{"compound": "SbS2", "space_group": "C2/m", "method": "GW (G0W0 from r2SCAN)", "calculated smallest direct gap [eV]": 2.13, "VBM quasiparticle weight Z": 0.76, "quasiparticle renormalization factor Z at the CBM": 0.78, "bandgap calculated with spin–orbit coupling (SOC) [eV]": 1.70, "calculated minimum vertical band gap in the presence of SOC [eV]": 2.07}
{"compound": "tetragonal BiOI(001) with a cubic ScSe(100) overlayer", "method": "r2SCAN+rVV10", "minimum distance across the interface d_min [angstrom]": 2.99}
{"compound": "Fe1.5Cu1.5Sn", "space_group": "P63/mmc", "system": "random alloy", "method": "r²SCAN", "average sphere-integrated spin moment magnitude per Fe atom [μB]": 2.83}
{"compound": "IrLa5S4", "space_group": "I4/m", "method": "r2SCAN+rVV10", "La 5d partial density of states at the Fermi level per eV per La atom": 1.29, "La 4f partial density of states at the Fermi level per eV per La atom": 0.14, "Ir 5d partial density of states at the Fermi level per eV per Ir atom": 0.37, "S 3p partial density of states at the Fermi level per eV per S atom": 0.077}
{"compound": "Na2TbInCl6", "space_group": "R3", "method": "r2SCAN+rVV10", "hole effective mass in the ab plane [mₑ]": 6.5, "hole effective mass along c [mₑ]": 3.5}
{"compound": "Pt4Hf3Sb4", "space_group": "I-42m", "method": "HSE06", "calculated band gap E_g [eV]": 1.28}
{"compound": "Cd2AlIn3Se8", "space_group": "R-3m", "method": "r2SCAN+rVV10", "E_form [eV per atom]": -0.75}
{"compound": "ScYSr3As4", "space_group": "P21/m", "method": "r²SCAN", "E_form [eV per atom]": -1.43}
{"compound": "bcc Ta", "system": "(111) plane strained biaxially by -0.5%", "method": "PET-OMAD-S (machine-learned potential)", "strain-induced change in total energy [meV/atom]": 0.285, "average in-plane stress (σ_xx + σ_yy)/2 (tensile > 0) [GPa]": -0.602}
{"compound": "P-AuBr(001)/trigonal SrMg2As2(10-11) heterojunction", "method": "r2SCAN+rVV10 with HSE06 band edges", "valence band discontinuity ΔE_v (positive if higher in AuBr) [eV]": -1.64, "conduction band discontinuity ΔE_c (positive if higher in AuBr) [eV]": -0.99}
{"compound": "ZrHf4S5Se5", "space_group": "Cm", "system": "2D sheet, 1 monolayer", "method": "mBEEF", "remark": "doubtful: it includes the strain energy of another functional's geometry", "E_form [eV per atom]": -1.55}
{"compound": "CuLa3(021) surface", "space_group": "Cmcm", "system": "terminated by La over LaCu", "method": "r²SCAN", "isotropic surface stress f (tensile positive) [N/m]": 0.8}
{"compound": "C2H5AgN2O5(010) surface", "space_group": "P21/c", "system": "terminated by 2 O over H", "method": "r2SCAN+rVV10", "surface formation energy [J m-2]": 0.23}
{"compound": "SrCa3Ge2", "space_group": "Pmc21", "method": "HSE06+SOC", "σ/τ (undoped, 600 K) [×10¹⁸ per Ω m s]": 0.0019, "σ/τ (undoped, 900 K) [×10¹⁸ per Ω m s]": 0.048}
{"compound": "Zr6CuAg", "space_group": "I4/mmm", "method": "r²SCAN", "calculated band gap E_g [eV]": 0.00}
{"compound": "MnInO3", "space_group": "P-1", "method": "r2SCAN+SOC", "magneto-crystalline anisotropy energy density K_MCA [MJ/m³]": 1.83, "magneto-crystalline anisotropy energy E_MCA [meV per magnetic atom]": 0.66}